Simulation summary

Task: estimate the DFT-r2SCAN result for MgCoSi (P4/nmm).
Answer: abs(CQ) for Co 24.3 MHz, highest Co NQR frequency 5.21 MHz, EFG tensor eigenvalue Vzz for Si -0.16 ×10²¹ V/m² and Si quadrupolar asymmetry parameter ηQ 0.00

Q: What does r2SCAN+U+rVV10 give for MoBr2Cl (Pmmn)?
A: The abs(CQ) for Cl is 25.5 MHz and the highest Cl NQR frequency is 12.7 MHz.

Task: estimate the DFT-r2SCAN result for RbCrOsO6 (P312).
Answer: abs(CQ) for Cr 1.58 MHz, highest Cr NQR frequency 0.840 MHz, EFG tensor eigenvalue Vzz for O 3.83 ×10²¹ V/m², O quadrupolar asymmetry parameter ηQ 0.25, abs(CQ) for O 2.37 MHz and highest O NQR frequency 0.703 MHz

Task: estimate the r2SCAN+rVV10 result for C12H32Br2CuO10 (P-1).
Answer: abs(CQ) for Br 212 MHz and highest Br NQR frequency 108 MHz

Task: estimate the DFT-r2SCAN result for Ba2PdCuP2 (P-6m2).
Answer: abs(CQ) for Cu 54.9 MHz and highest Cu NQR frequency 27.4 MHz

Q: What does r2SCAN+U give for MnInAlF6 (P312)?
A: The abs(CQ) for In is 44.4 MHz, the highest In NQR frequency is 7.39 MHz, the EFG tensor eigenvalue Vzz for Al is 0.147 ×10²¹ V/m², the Al quadrupolar asymmetry parameter ηQ is 0.00, the abs(CQ) for Al is 0.522 MHz and the highest Al NQR frequency is 0.156 MHz.

Q: What does DFT-r2SCAN give for LiAcSbH (P3m1)?
A: The abs(CQ) for H is 0.0057 MHz and the highest H NQR frequency is 0.0043 MHz.

Task: estimate the DFT-r2SCAN result for RbKCu2F8 (I-4).
Answer: abs(CQ) for K 0.615 MHz and highest K NQR frequency 0.307 MHz

Task: estimate the DFT-r2SCAN result for NiCr2S4 (C2/m).
Answer: abs(CQ) for Cr 4.31 MHz and highest Cr NQR frequency 2.17 MHz

Task: estimate the DFT-r2SCAN result for Ni6Cu2Al (P4_2/mnm).
Answer: abs(CQ) for Al 2.17 MHz and highest Al NQR frequency 0.641 MHz

Q: What does DFT-r2SCAN give for LiIO2F2 (Cmcm)?
A: The abs(CQ) for I is 1182 MHz, the highest I NQR frequency is 326 MHz, the EFG tensor eigenvalue Vzz for O is 14.7 ×10²¹ V/m², the O quadrupolar asymmetry parameter ηQ is 0.02, the abs(CQ) for O is 9.09 MHz and the highest O NQR frequency is 2.73 MHz.

Q: What does DFT-r2SCAN give for HfNbMo2 (P4/mmm)?
A: The abs(CQ) for Nb is 1.23 MHz, the highest Nb NQR frequency is 0.206 MHz, the EFG tensor eigenvalue Vzz for Mo is 0.59 ×10²¹ V/m², the Mo quadrupolar asymmetry parameter ηQ is 0.00, the abs(CQ) for Mo is 0.315 MHz and the highest Mo NQR frequency is 0.094 MHz.